With r2SCAN meta-GGA, we obtain for Cs2AuF6 (C2/m) a mean spins with what they induce (Au) of 1 μB.

With r2SCAN+U+rVV10, we obtain for CsCo2ScCl8 (C2/m) a mean spins with what they induce (Co) of 3 μB.

Calculations on Gd2Mo2O7 (I4_1/a) with r2SCAN+U yield a mean spins with what they induce (Gd) of 7 μB and a mean spins with what they induce (Mo) of 2 μB.

With r2SCAN meta-GGA, we obtain for Ag2BiV3S6 (P-62m) a mean spins with what they induce (V) of 0.66 μB.

Calculations on SrSnVF6 (P-31c) with r2SCAN+U yield a mean spins with what they induce (V) of 3 μB.

With r2SCAN meta-GGA, we obtain for LaTaVGe2 (I-4m2) (remark: The state that began with all its spins parallel has lost its moments, and lies 21 meV per spin above this order in r2SCAN, which is far less than parallel spins do in the model. So its spins don't follow the model, and none of these values can be relied on) a mean spins with what they induce (V) of 0.77 μB.

Calculations on TaWO6 (Fm-3m) with r2SCAN meta-GGA yield a mean spins with what they induce (O) of 0.17 μB.

Calculations on CoMnN2 (R3m) with r2SCAN meta-GGA yield a mean spins with what they induce (Co) of 2.29 μB and a mean spins with what they induce (Mn) of 2.29 μB.

Calculations on NiSeO4 (nickel selenate) (Pmn2_1) with r2SCAN+U yield a mean spins with what they induce (Ni) of 2 μB.

Calculations on Fr2NaMoCl6 (Fm-3m) with r2SCAN+U+rVV10 yield a mean spins with what they induce (Mo) of 3 μB.

With r2SCAN+U+rVV10, we obtain for FeHfCl6 (C2/c) a mean spins with what they induce (Fe) of 4 μB.

Calculations on CuSiO3·H2O (R-3) with r2SCAN+U yield a mean spins with what they induce (Cu) of 1 μB.

With r2SCAN meta-GGA, we obtain for BaCu2(AsO4)2 (P21/c) a mean spins with what they induce (Cu) of 1 μB.